Simulation summary

scandium niobate (ScNbO4) [Pnc2, No. 30] / r²SCAN / C_V at 50 K: 10.2 J/(mol K) / C_V at 100 K: 39.0 J/(mol K) / C_V at 200 K: 86.4 J/(mol K) / C_V at 298 K: 111.6 J/(mol K) / C_V at 600 K: 138.0 J/(mol K) / C_V at 1000 K: 145.2 J/(mol K)
BaBi2Al4O12 [I4/m] / r²SCAN / C_V at 50 K: 44 J/(mol K) / C_V at 100 K: 112 J/(mol K) / C_V at 200 K: 253 J/(mol K) / C_V at 298 K: 340 J/(mol K) / C_V at 600 K: 431 J/(mol K) / C_V at 1000 K: 458 J/(mol K)
Cs2LiInCl6 [R-3m, No. 166] / r²SCAN+rVV10 / C_V at 50 K: 107 J/(mol K) / C_V at 100 K: 179 J/(mol K) / C_V at 200 K: 225 J/(mol K) / C_V at 298 K: 238 J/(mol K) / C_V at 600 K: 246 J/(mol K) / C_V at 1000 K: 248 J/(mol K)
Sr3AlSb3 [Cmce, No. 64] / r²SCAN+rVV10 / C_V at 50 K: 84.0 J/(mol K) / C_V at 100 K: 133.7 J/(mol K) / C_V at 200 K: 161.0 J/(mol K) / C_V at 298 K: 168.0 J/(mol K) / C_V at 600 K: 172.9 J/(mol K) / C_V at 1000 K: 174.3 J/(mol K)
BaPr2Sc2O7 [P42/mnm] / r²SCAN / C_V at 50 K: 43 J/(mol K) / C_V at 100 K: 113 J/(mol K) / C_V at 200 K: 204 J/(mol K) / C_V at 298 K: 246 J/(mol K) / C_V at 600 K: 283 J/(mol K) / C_V at 1000 K: 294 J/(mol K)
AuSc3O6 [P-1, No. 2] / r²SCAN / C_V at 50 K: 21 J/(mol K) / C_V at 100 K: 69 J/(mol K) / C_V at 200 K: 148 J/(mol K) / C_V at 298 K: 190 J/(mol K) / C_V at 600 K: 231 J/(mol K) / C_V at 1000 K: 243 J/(mol K)
K2LiBO3 [C2] / r²SCAN / C_V at 50 K: 29.4 J/(mol K) / C_V at 100 K: 65.8 J/(mol K) / C_V at 200 K: 103.6 J/(mol K) / C_V at 298 K: 125.3 J/(mol K) / C_V at 600 K: 155.4 J/(mol K) / C_V at 1000 K: 166.6 J/(mol K)
Hg2ZnSe3 [Cc, No. 9] / r²SCAN+rVV10 / C_V at 50 K: 70.2 J/(mol K) / C_V at 100 K: 113.4 J/(mol K) / C_V at 200 K: 138.6 J/(mol K) / C_V at 298 K: 144.6 J/(mol K) / C_V at 600 K: 148.2 J/(mol K) / C_V at 1000 K: 149.4 J/(mol K)
Cs2LuF5 [C2/m] / r²SCAN / C_V at 50 K: 79.2 J/(mol K) / C_V at 100 K: 128.8 J/(mol K) / C_V at 200 K: 168.0 J/(mol K) / C_V at 298 K: 183.2 J/(mol K) / C_V at 600 K: 195.2 J/(mol K) / C_V at 1000 K: 197.6 J/(mol K)
double perovskite CaMnTi2O6 [P4_2mc, No. 105] / r²SCAN+U / C_V at 50 K: 21 J/(mol K) / C_V at 100 K: 73 J/(mol K) / C_V at 200 K: 153 J/(mol K) / C_V at 298 K: 194 J/(mol K) / C_V at 600 K: 232 J/(mol K) / C_V at 1000 K: 243 J/(mol K)
Ra2ScO3F [I4mm, No. 107] / r²SCAN / C_V at 50 K: 43.4 J/(mol K) / C_V at 100 K: 86.8 J/(mol K) / C_V at 200 K: 133.7 J/(mol K) / C_V at 298 K: 152.6 J/(mol K) / C_V at 600 K: 168.0 J/(mol K) / C_V at 1000 K: 172.2 J/(mol K)
marcasite-type osmium diphosphide (OsP2) / r²SCAN / C_V at 50 K: 6.9 J/(mol K) / C_V at 100 K: 24.6 J/(mol K) / C_V at 200 K: 50.4 J/(mol K) / C_V at 298 K: 61.5 J/(mol K) / C_V at 600 K: 71.1 J/(mol K) / C_V at 1000 K: 73.5 J/(mol K); vs measured: heat capacity 71.14 J/(mol K) (orthorhombic, 298 K)
SrLa2ZrO6 [R3, No. 146] / r²SCAN / C_V at 50 K: 41 J/(mol K) / C_V at 100 K: 101 J/(mol K) / C_V at 200 K: 176 J/(mol K) / C_V at 298 K: 209 J/(mol K) / C_V at 600 K: 238 J/(mol K) / C_V at 1000 K: 245 J/(mol K)
AgMn2GeTe4 [I-42m, No. 121] / r²SCAN+rVV10 / C_V at 50 K: 96.8 J/(mol K) / C_V at 100 K: 154.4 J/(mol K) / C_V at 200 K: 185.6 J/(mol K) / C_V at 298 K: 192.8 J/(mol K) / C_V at 600 K: 197.6 J/(mol K) / C_V at 1000 K: 199.2 J/(mol K)
langasite-type Ca3Al3NbSi2O14 / r²SCAN / C_V at 50 K: 51 J/(mol K) / C_V at 100 K: 152 J/(mol K) / C_V at 200 K: 301 J/(mol K) / C_V at 298 K: 393 J/(mol K) / C_V at 600 K: 511 J/(mol K) / C_V at 1000 K: 547 J/(mol K)
ScRhSi2 [Pnma, No. 62] / r²SCAN / C_V at 50 K: 11.6 J/(mol K) / C_V at 100 K: 41.6 J/(mol K) / C_V at 200 K: 75.6 J/(mol K) / C_V at 298 K: 87.6 J/(mol K) / C_V at 600 K: 96.4 J/(mol K) / C_V at 1000 K: 98.4 J/(mol K)
Mg3FeO4 [P2_1/m, No. 11] / r²SCAN+U / C_V at 50 K: 7.2 J/(mol K) / C_V at 100 K: 42.4 J/(mol K) / C_V at 200 K: 115.2 J/(mol K) / C_V at 298 K: 152.0 J/(mol K) / C_V at 600 K: 185.6 J/(mol K) / C_V at 1000 K: 194.4 J/(mol K)
KLi3Fe(C2O4)3 [C2/c, No. 15] / r²SCAN+U / C_V at 50 K: 80 J/(mol K) / C_V at 100 K: 170 J/(mol K) / C_V at 200 K: 288 J/(mol K) / C_V at 298 K: 359 J/(mol K) / C_V at 600 K: 469 J/(mol K) / C_V at 1000 K: 524 J/(mol K)
NiZrTeO6 [P-31c, No. 163] / r²SCAN+U / C_V at 50 K: 24.3 J/(mol K) / C_V at 100 K: 63.9 J/(mol K) / C_V at 200 K: 128.7 J/(mol K) / C_V at 298 K: 166.5 J/(mol K) / C_V at 600 K: 207.0 J/(mol K) / C_V at 1000 K: 217.8 J/(mol K)
AgSO4·H2O [P-1, No. 2] / r²SCAN+rVV10 / C_V at 50 K: 30.6 J/(mol K) / C_V at 100 K: 62.1 J/(mol K) / C_V at 200 K: 103.5 J/(mol K) / C_V at 298 K: 131.4 J/(mol K) / C_V at 600 K: 175.5 J/(mol K) / C_V at 1000 K: 197.1 J/(mol K)
Mg4GeSi [P4/mmm] / r²SCAN / C_V at 50 K: 22.2 J/(mol K) / C_V at 100 K: 74.4 J/(mol K) / C_V at 200 K: 121.8 J/(mol K) / C_V at 298 K: 136.2 J/(mol K) / C_V at 600 K: 146.4 J/(mol K) / C_V at 1000 K: 148.2 J/(mol K)
LiCaN [Pnma, No. 62] / r²SCAN / C_V at 50 K: 4.8 J/(mol K) / C_V at 100 K: 21.0 J/(mol K) / C_V at 200 K: 46.8 J/(mol K) / C_V at 298 K: 59.1 J/(mol K) / C_V at 600 K: 70.2 J/(mol K) / C_V at 1000 K: 73.2 J/(mol K)
BaCuCrSe3 [P2_1/m, No. 11] / r²SCAN / C_V at 50 K: 55.2 J/(mol K) / C_V at 100 K: 106.8 J/(mol K) / C_V at 200 K: 136.2 J/(mol K) / C_V at 298 K: 143.4 J/(mol K) / C_V at 600 K: 148.2 J/(mol K) / C_V at 1000 K: 148.8 J/(mol K)
Ag6SiO4(SeO4) [I4_1/amd, No. 141] / r²SCAN / C_V at 50 K: 112 J/(mol K) / C_V at 100 K: 194 J/(mol K) / C_V at 200 K: 275 J/(mol K) / C_V at 298 K: 318 J/(mol K) / C_V at 600 K: 371 J/(mol K) / C_V at 1000 K: 389 J/(mol K)
3R-molybdenum diselenide (MoSe2) [R3m, No. 160] / r²SCAN+rVV10 / C_V at 50 K: 14.4 J/(mol K) / C_V at 100 K: 39.3 J/(mol K) / C_V at 200 K: 61.8 J/(mol K) / C_V at 298 K: 68.4 J/(mol K) / C_V at 600 K: 73.2 J/(mol K) / C_V at 1000 K: 74.1 J/(mol K); vs measured: MoSe2 (P63/mmc): heat capacity 70.584 J/(mol K) (298.15 K)
MnV3S8 [P6_3mc, No. 186] / r²SCAN / C_V at 50 K: 44 J/(mol K) / C_V at 100 K: 136 J/(mol K) / C_V at 200 K: 234 J/(mol K) / C_V at 298 K: 266 J/(mol K) / C_V at 600 K: 290 J/(mol K) / C_V at 1000 K: 296 J/(mol K)
L12-ordered CoPt3 / r²SCAN / C_V at 50 K: 36.0 J/(mol K) / C_V at 100 K: 72.4 J/(mol K) / C_V at 200 K: 91.6 J/(mol K) / C_V at 298 K: 96.0 J/(mol K) / C_V at 600 K: 98.8 J/(mol K) / C_V at 1000 K: 99.6 J/(mol K)
SbO(AsO4) [C2/c] / r²SCAN / C_V at 50 K: 17.5 J/(mol K) / C_V at 100 K: 49.7 J/(mol K) / C_V at 200 K: 95.9 J/(mol K) / C_V at 298 K: 123.2 J/(mol K) / C_V at 600 K: 156.1 J/(mol K) / C_V at 1000 K: 167.3 J/(mol K)
Ho6Zn23 [Fm-3m, No. 225] / r²SCAN / C_V at 50 K: 276 J/(mol K) / C_V at 100 K: 536 J/(mol K) / C_V at 200 K: 667 J/(mol K) / C_V at 298 K: 696 J/(mol K) / C_V at 600 K: 716 J/(mol K) / C_V at 1000 K: 722 J/(mol K)
Co3FeO8 [Cc, No. 9] / r²SCAN+U / C_V at 50 K: 14 J/(mol K) / C_V at 100 K: 56 J/(mol K) / C_V at 200 K: 150 J/(mol K) / C_V at 298 K: 210 J/(mol K) / C_V at 600 K: 271 J/(mol K) / C_V at 1000 K: 289 J/(mol K)
alpha-bismuth triborate (BiB3O6) / r²SCAN / C_V at 50 K: 27 J/(mol K) / C_V at 100 K: 59 J/(mol K) / C_V at 200 K: 105 J/(mol K) / C_V at 298 K: 141 J/(mol K) / C_V at 600 K: 202 J/(mol K) / C_V at 1000 K: 229 J/(mol K); vs measured: heat capacity 169 J/(mol K) (323 K)
ordered Hf0.75Zr0.25O2 [I-42m, No. 121] / r²SCAN / C_V at 50 K: 10.5 J/(mol K) / C_V at 100 K: 24.6 J/(mol K) / C_V at 200 K: 45.0 J/(mol K) / C_V at 298 K: 56.7 J/(mol K) / C_V at 600 K: 69.0 J/(mol K) / C_V at 1000 K: 72.6 J/(mol K)